Computed values

When Rb<sub>2</sub>PdWS<sub>4</sub> (Fddd) is calculated with r2SCAN+rVV10, the electrons per atom (filled shells, Rb 4p) is 6.0, the band centre from the valence band top (filled shells, Rb 4p) is -11.37 eV, the electrons per atom (filled shells, Pd 4d) is 9.1, the band centre from the valence band top (filled shells, Pd 4d) is -2.50 eV, the electrons per atom (filled shells, W 5d) is 4.8 and the electrons per atom (filled shells, S 3p) is 4.7.
We ran r2SCAN+U on Tl<sub>2</sub>InNpI<sub>6</sub> (R3) and found that its electrons per atom (filled shells, Np 6d) is 1.8, its electrons per atom (filled shells, Np 5f) is 4.2, its band centre from the valence band top (filled shells, Np 5f) is -0.97 eV, its electrons per atom (filled shells, I 5p) is 5.3 and its band centre from the valence band top (filled shells, I 5p) is -2.06 eV.
When La<sub>6</sub>Zn<sub>5</sub>Bi (Cmmm) is calculated with r2SCAN meta-GGA, the electrons per atom (filled shells, Bi 6s) is 1.6, the band centre from the Fermi level (filled shells, Bi 6s) is -10.94 eV, the electrons per atom (filled shells, Bi 6p) is 3.6 and the band centre from the Fermi level (filled shells, Bi 6p) is -2.43 eV.
We ran r2SCAN meta-GGA on MnFeNiSn (F-43m) and found that its electrons per atom (filled shells, Sn 5s) is 1.4, its band centre from the Fermi level (filled shells, Sn 5s) is -8.71 eV, its electrons per atom (filled shells, Sn 5p) is 3.3 and its band centre from the Fermi level (filled shells, Sn 5p) is -4.09 eV.
We ran r2SCAN+U on barium nickel niobate (Ba<sub>3</sub>NiNb<sub>2</sub>O<sub>9</sub>) (P-3m1) and found that its electrons per atom (filled shells, Ba 5p) is 5.9, its band centre from the valence band top (filled shells, Ba 5p) is -10.32 eV, its electrons per atom (filled shells, Ni 3d) is 8.2, its band centre from the valence band top (filled shells, Ni 3d) is -2.46 eV, its electrons per atom (filled shells, Nb 4d) is 2.6 and its band centre from the valence band top (filled shells, Nb 4d) is -3.35 eV.
When Sc<sub>4</sub>GeSe<sub>2</sub> (Cmcm) is calculated with r2SCAN meta-GGA, the electrons per atom (filled shells, Sc 3d) is 1.9, the band centre from the Fermi level (filled shells, Sc 3d) is -2.25 eV, the electrons per atom (filled shells, Ge 4s) is 1.5, the band centre from the Fermi level (filled shells, Ge 4s) is -8.67 eV, the electrons per atom (filled shells, Ge 4p) is 3.5 and the band centre from the Fermi level (filled shells, Ge 4p) is -2.33 eV.
When La<sub>5</sub>Ir<sub>2</sub>Pt<sub>2</sub> (Cmce) is calculated with r2SCAN meta-GGA, the electrons per atom (filled shells, Pt 5d) is 9.0 and the band centre from the Fermi level (filled shells, Pt 5d) is -3.37 eV.
When HoPtGe (Pnma) is calculated with r2SCAN meta-GGA, the electrons per atom (filled shells, Ge 4p) is 3.0 and the band centre from the Fermi level (filled shells, Ge 4p) is -3.38 eV.
When La2AgO4 (I4/mmm) is calculated with r2SCAN meta-GGA, the electrons per atom (filled shells, Ag 4d) is 9.3, the band centre from the Fermi level (filled shells, Ag 4d) is -4.31 eV, the electrons per atom (filled shells, La 5d) is 1.2, the band centre from the Fermi level (filled shells, La 5d) is -2.87 eV, the electrons per atom (filled shells, La 4f) is 0.2 and the band centre from the Fermi level (filled shells, La 4f) is -1.96 eV.
We ran r2SCAN meta-GGA on Ca2ZnBiN (P4/mmm) and found that its electrons per atom (filled shells, N 2p) is 4.8 and its band centre from the Fermi level (filled shells, N 2p) is -2.94 eV.
We ran r2SCAN meta-GGA on Ru2FeSi (Fm-3m) and found that its electrons per atom (filled shells, Ru 4d) is 7.5, its band centre from the Fermi level (filled shells, Ru 4d) is -2.86 eV, its electrons per atom (filled shells, Fe 3d) is 6.4, its band centre from the Fermi level (filled shells, Fe 3d) is -3.72 eV, its electrons per atom (filled shells, Si 3p) is 2.8 and its band centre from the Fermi level (filled shells, Si 3p) is -4.70 eV.
We ran r2SCAN meta-GGA on Pd<sub>6</sub>Ag<sub>5</sub>As (Immm) and found that its electrons per atom (filled shells, As 4p) is 3.3 and its band centre from the Fermi level (filled shells, As 4p) is -5.07 eV.
We ran r2SCAN meta-GGA on W<sub>2</sub>NiB<sub>2</sub> (Immm) and found that its electrons per atom (filled shells, W 5d) is 4.9, its band centre from the Fermi level (filled shells, W 5d) is -3.98 eV, its electrons per atom (filled shells, Ni 3d) is 8.7, its band centre from the Fermi level (filled shells, Ni 3d) is -3.06 eV, its electrons per atom (filled shells, B 2p) is 2.6 and its band centre from the Fermi level (filled shells, B 2p) is -5.42 eV.
We ran r2SCAN meta-GGA on CuAu<sub>6</sub>Sb (P4/mmm) and found that its electrons per atom (filled shells, Cu 3d) is 9.8, its band centre from the Fermi level (filled shells, Cu 3d) is -2.26 eV, its electrons per atom (filled shells, Au 5d) is 9.7, its band centre from the Fermi level (filled shells, Au 5d) is -4.45 eV, its electrons per atom (filled shells, Sb 5s) is 1.9 and its band centre from the Fermi level (filled shells, Sb 5s) is -9.33 eV.
We ran r2SCAN meta-GGA on Na<sub>2</sub>SnSiO<sub>4</sub>(CO<sub>3</sub>) (P2<sub>1</sub>/m) and found that its electrons per atom (filled shells, Sn 5s) is 0.6, its band centre from the valence band top (filled shells, Sn 5s) is -7.01 eV, its electrons per atom (filled shells, Sn 5p) is 0.9, its band centre from the valence band top (filled shells, Sn 5p) is -4.43 eV, its electrons per atom (filled shells, Si 3p) is 0.9 and its band centre from the valence band top (filled shells, Si 3p) is -3.83 eV.
We ran r2SCAN meta-GGA on Na2U2O7 (C2/m) and found that its electrons per atom (filled shells, U 6d) is 1.7, its band centre from the valence band top (filled shells, U 6d) is -3.49 eV, its electrons per atom (filled shells, U 5f) is 2.5, its band centre from the valence band top (filled shells, U 5f) is -2.01 eV, its electrons per atom (filled shells, O 2p) is 4.5 and its band centre from the valence band top (filled shells, O 2p) is -2.45 eV.